[DFT (r2SCAN)] Na₂BiF₅ (Cm, no. 8): total magnetic moment per atom = 0.00 μ_B/atom
[DFT (r2SCAN)] MnCoB (Pbam, no. 55): total magnetic moment per atom = 1.33 μ_B/atom
[DFT (r2SCAN)] YCoNi₂ (R3̄m, no. 166): total magnetic moment per atom = 0.50 μ_B/atom
[r2SCANh] K₂CO₃ (P2₁/c, no. 14): total magnetic moment per atom = 0.00 μ_B/atom
[r2SCAN+rVV10] CsGdGeS₄ (P2₁, no. 4): total magnetic moment per atom = 0.00 μ_B/atom
[r2SCAN+D4] Nb2I5Br3 (P1): total magnetic moment per atom = 0.00 μ_B/atom
[DFT (r2SCAN)] LaAl (Pm3̄m, no. 221): total magnetic moment per atom = 0.00 μ_B/atom
[r2SCAN+rVV10] MgTlAs (R3̄m, no. 166): total magnetic moment per atom = 0.00 μ_B/atom
[r2SCAN+rVV10] Li₂CN₂ (Pnnm, no. 58): total magnetic moment per atom = 0.00 μ_B/atom
[r2SCAN+U] FeTiO₃ (P4₂/nmc, no. 137): total magnetic moment per atom = 0.00 μ_B/atom
[r2SCAN+rVV10] NaBa₂TlPo₄ (I4̄2m, no. 121): total magnetic moment per atom = 0.00 μ_B/atom
[DFT (r2SCAN)] LuAgPb (P6₃mc, no. 186): total magnetic moment per atom = 0.00 μ_B/atom